Simulation summary

crystal	space group	method	result
PbCaSn2O6	P4/mmm	r2SCAN	cell volume 133.0 Å³; number of formula units Z 1; volume per atom 13.30 Å³
Ga1 In1 S1 Te2	Cc, no. 9	r²SCAN+D3(BJ)-ATM	volume of the unit cell 621.9 Å³; number of formula units Z 4; volume per atom 31.10 Å³
B2 Cu1 Li1 Se4	Pc, no. 7	HSE06	unit-cell volume (16 atoms) 277.3 Å³
rhombohedral tungsten disulphide	-	r²SCAN+rVV10	unit cell volume (hexagonal axes) 163.1 Å³; number of atoms in the cell 9
Mo1 Nb1 Ta1 W1	P4mm, no. 99	SevenNet-0 (machine-learned potential)	volume of the conventional unit cell (4 atoms) 68.14 Å³
Ag1 I1 P4	P-1, no. 2	r2SCAN	unit cell volume (Z = 2) 293.6 Å³; volume per atom 24.47 Å³
B2 ScPt	Pm-3m, no. 221	PBE	unit cell volume (2 atoms) 36.04 Å³
GaAl2P3	Imm2	r2SCAN	unit cell volume (Z = 2) 244.9 Å³
ordered Tl2Se2.5Te0.5	I4/m, no. 87	PBEsol	unit cell volume (20 atoms) 536.3 Å³
Co3 O8 Zn2	P63mc, no. 186	r²SCAN+U	conventional cell volume (Z = 2) 254.3 Å³
Cd1 Pb1 Se2	P-6m2, no. 187	LDA	unit cell volume 251.0 Å³; number of atoms in the cell 8; volume per atom 31.37 Å³
Ga2 La1 Pt2 Sr1	P-3m1, no. 164	r2SCAN	unit cell volume 141.1 Å³; number of formula units Z 1
Ca5Sb3	P63/mcm	r²SCAN+rVV10	unit-cell volume (16 atoms) 488.0 Å³
epsilon-dititanium nitride	-	r²SCAN+rVV10	unit cell volume (Z = 2) 73.20 Å³
Pb2 Te4 Tl1	R-3m, no. 166	r²SCAN+rVV10	unit cell volume (hexagonal axes) 1420 Å³; number of atoms in the cell 42; volume per atom 33.80 Å³
Co1 P2 Rh4 Sr1	Immm, no. 71	r2SCAN	volume of the conventional unit cell 241.9 Å³; number of formula units Z 2
C2 Tl1 Y1 Zn1	P-4m2, no. 115	rev-vdW-DF2	cell volume V 94.41 Å³; number of atoms in the cell 5
InGa3Sb4	P-43m	LDA	conventional cell volume 234.1 Å³; number of formula units Z 1
TaMo2S2Se4	P3m1	rVV10	cell volume (Z = 1) 187.1 Å³; volume per atom 20.79 Å³
F5 K1 S1	Pnma, no. 62	r2SCAN	unit cell volume 417.8 Å³; number of atoms in the cell 28
Al2 Sb1 Ti4	P4/nmm, no. 129	r2SCAN	cell volume 242.5 Å³; number of atoms in the cell 14
Al1 As6 Ga7 Sb2	R3, no. 146	PET-OMAD-S (machine-learned potential)	volume of the conventional unit cell (hexagonal axes) 1061 Å³; number of atoms in the cell 48; volume per atom 22.10 Å³
Ga3 Ru2 Y2	C2/m, no. 12	PBEsol	conventional cell volume 255.6 Å³; number of atoms in the cell 14; volume per atom 18.26 Å³
MoReP2Cl2	P-6m2	LDA	unit cell volume (6 atoms) 96.33 Å³; volume per atom 16.06 Å³